{"compound": "CsCl-type MoTa", "method": "PET-OMat-S (machine-learned potential)", "unit cell volume (Z = 1) [Å³]": 33.69}
{"compound": "Br₃Cl₃Li₅Na", "space_group": "P1", "method": "DFT (PBEsol)", "unit cell volume (Z = 1) [Å³]": 283.5}
{"compound": "AsSe₂Tl", "space_group": "P2₁/c", "method": "OFR2", "unit cell volume [Å³]": 1731, "number of atoms in the cell": 64}
{"compound": "Ba₂NiO₆Pt", "space_group": "P2₁/m", "method": "r2SCAN+U", "unit cell volume (Z = 2) [Å³]": 288.6, "volume per atom [Å³]": 14.43}
{"compound": "GaPd₂Sc", "space_group": "P6₃/mmc", "method": "r2SCAN meta-GGA", "unit cell volume (8 atoms) [Å³]": 135.7}
{"compound": "CInOY", "space_group": "R-3m", "method": "r2SCAN meta-GGA", "unit cell volume (hexagonal axes) [Å³]": 376.8, "number of formula units Z": 6, "volume per atom [Å³]": 15.70}
{"compound": "BaCuO₂", "space_group": "Cmcm", "method": "r2SCAN meta-GGA", "unit cell volume [Å³]": 263.5, "number of atoms in the cell": 16, "volume per atom [Å³]": 16.47}
{"compound": "S₅W₂", "space_group": "P1", "method": "r2SCAN+rVV10", "unit cell volume (42 atoms) [Å³]": 813.1}
{"compound": "Ga2Al4P5As", "space_group": "P3m1", "method": "r2SCAN meta-GGA", "unit cell volume [Å³]": 249.5, "number of formula units Z": 1}
{"compound": "Na₂S₃", "space_group": "Fdd2", "method": "DFT (PBEsol)", "unit cell volume [Å³]": 990.0, "number of formula units Z": 8, "volume per atom [Å³]": 24.75}
{"compound": "Sc2FePd", "space_group": "P4/mmm", "method": "HSE06 hybrid DFT", "unit cell volume [Å³]": 65.51, "number of formula units Z": 1}
{"compound": "Sr3Pd2", "space_group": "P-3m1", "method": "r2SCAN meta-GGA", "unit cell volume (5 atoms) [Å³]": 154.6, "volume per atom [Å³]": 30.92}
{"compound": "L12 Ir₃U", "method": "DFT (PBEsol)", "unit cell volume (4 atoms) [Å³]": 64.04}
{"compound": "MoPd₃Ti₄", "space_group": "P4/mmm", "method": "PET-MAD-S 1.6 (machine-learned potential)", "unit cell volume (Z = 1) [Å³]": 125.9, "volume per atom [Å³]": 15.73}
{"compound": "AlMg", "space_group": "Fd-3m", "method": "DFT (PBEsol)", "unit cell volume (Z = 8) [Å³]": 304.7, "volume per atom [Å³]": 19.05}
{"compound": "ClNSr₂", "space_group": "R-3m", "method": "DFT (PBE)", "unit cell volume (hexagonal axes, Z = 3) [Å³]": 282.8}
{"compound": "alpha-CTa₂", "space_group": "P-3m1", "method": "r2SCAN-L", "unit cell volume (Z = 1) [Å³]": 41.66, "volume per atom [Å³]": 13.89}
{"compound": "Sr2GaSn3", "space_group": "Pmm2", "method": "r2SCAN meta-GGA", "unit cell volume (Z = 1) [Å³]": 188.2}
{"compound": "GaHgIr₂", "space_group": "P4₂/mmc", "method": "PET-OMAD-S (machine-learned potential)", "unit cell volume (16 atoms) [Å³]": 244.3}
{"compound": "Ga-I", "method": "SevenNet-l3i5 (machine-learned potential)", "unit cell volume [Å³]": 162.8, "number of atoms in the cell": 8}
{"compound": "O₆Pb₂SnZr", "space_group": "P4/mmm", "method": "PET-MAD-S 1.6 (machine-learned potential)", "unit cell volume [Å³]": 139.7, "number of formula units Z": 1}
{"compound": "MgCO3", "space_group": "P321", "method": "PET-MAD-S 1.6 (machine-learned potential)", "unit cell volume (Z = 3) [Å³]": 141.2}
{"compound": "Al2RuO5", "space_group": "C2/c", "method": "r2SCAN+U", "unit cell volume [Å³]": 305.0, "number of formula units Z": 4}
{"compound": "Ir5Au", "space_group": "P2/m", "method": "PET-OMat-S (machine-learned potential)", "unit cell volume (Z = 1) [Å³]": 90.25}